formula  space group  measured  theory  remark  enthalpy of formation [eV/atom]
monoclinic C4H3AgN2O  P21/c, monoclinic  -  r2SCAN+rVV10  -  -0.1
rhombohedral ordered PbHf0.5Ti0.5O3  R3, rhombohedral  -  DFT (r2SCAN)  -  -2.6
triclinic BaCoInO4  P1, triclinic  -  r2SCAN+U  -  -2.0
W2PtCo2Si4  P3m1  -  DFT (PBEsol)  -  -0.2
orthorhombic HoMnO3  -  -  r2SCAN+U  -  -3.1
triclinic Pd15VSe32  P-1, triclinic  -  DFT (r2SCAN)  -  -0.3
monoclinic Cd2Ga3P3Se2  C2, monoclinic  -  r2SCAN+rVV10  -  -0.5
rhombohedral Sc3Rh4Hg  R-3m, rhombohedral  -  DFT (r2SCAN)  -  -0.9
tetragonal Pd2Au2Sn  I4/mmm, tetragonal  -  r2SCAN+SOC  -  -0.3
SnSbF5  Pbcm  -  r2SCAN+rVV10  -  -2.5
rhombohedral Li4RaBi2  R-3m, rhombohedral  -  r2SCAN+rVV10  -  -0.8
Li2WF6  P-31c  -  OFR2  doubtful: it includes the strain energy of another functional's geometry  -2.5
trigonal Ni2Mn  P-3m1, trigonal  -  hybrid DFT (HSE06)  not the ground state; doubtful: it includes the strain energy of another functional's geometry  0.0
trigonal Cs3Pb2SnCl9  P-3m1, trigonal  -  r2SCAN+rVV10  -  -1.8
TaRh3Zn2  Cmmm  -  DFT (r2SCAN)  -  -0.6
orthorhombic TbCoGa  Pnma, orthorhombic  -  DFT (r2SCAN)  -  -0.4
monoclinic InTaF3  P21/c, monoclinic  -  DFT (r2SCAN)  -  -2.4
tetragonal TaAl  I41/amd, tetragonal  TaAl (phase not stated): formation enthalpy = -19.2 kcal/mol (298 K)  mBEEF  -  -0.2
monoclinic Fe2Pd3Ni3  Pm, monoclinic  -  PET-OMat-S (machine-learned potential)  -  0.0
orthorhombic BaMn2O3  Immm, orthorhombic  -  DFT (PBEsol)  -  -1.8
tetragonal Zn6Sb  P4/mmm, tetragonal  -  DFT (r2SCAN)  -  0.1
monoclinic HfZrSnO6  P21/c, monoclinic  -  r2SCAN+rVV10  -  -3.2
monoclinic Cu2ZnSiSe2Te2  C2, monoclinic  -  DFT (PBEsol)  -  -0.2
hexagonal ZrRu3Si2  P6/mmm, hexagonal  -  AM05  -  -0.6
monoclinic ordered Mg0.2Cd0.8Te0.6S0.4  Cm, monoclinic  -  DFT (r2SCAN)  -  -0.8
monoclinic Cu3InO6  C2/m, monoclinic  -  DFT (r2SCAN)  -  -0.9
hexagonal ZrGe  P63/mmc, hexagonal  -  DFT (PBEsol)  -  -0.6
Zn2InVO6  C2/c  -  DFT (r2SCAN)  -  -1.9
tetragonal FePt2Ni  P4/mmm, tetragonal  -  SevenNet-l3i5 (machine-learned potential)  -  -0.2
monoclinic Cs4Rb2Ti2O7  P21/c, monoclinic  -  DFT (r2SCAN)  -  -2.4
orthorhombic AuCu4Mg3Zn  Fmm2, orthorhombic  -  DFT (PBEsol)  -  -0.1
cubic YCu7O12  Im-3, cubic  -  DFT (r2SCAN)  -  -1.0